Calculated properties

r2SCAN+rVV10 gives HgRa2O2I2 (C2/m, No. 12) a conventional cell volume (Z = 2) of 427.3 Å³ and a volume per atom of 30.52 Å³.

PET-OMAD-S (machine-learned potential) predicts that PbSn (P4/mmm, No. 123) has a unit cell volume (Z = 1) of 56.37 Å³.

PBE+D3 predicts that Cl2·H2O (P2_1, No. 4) has a unit cell volume (Z = 2) of 177.6 Å³ and a volume per atom of 17.76 Å³.

r2SCAN+D3(BJ) predicts that W2Mo3Se10 (Cm) has a unit-cell volume of 615.2 Å³ and a number of formula units Z of 2.